[rev-vdW-DF2] ordered CaIn₀.₅Ga₀.₅N (space group P4mm), Y-for-Ca substitution (Y_Ca) (site 1 of 2), site fraction 1/8 (remark: doubtful: it includes the strain energy of another functional's geometry): substitution energy = -1.6 eV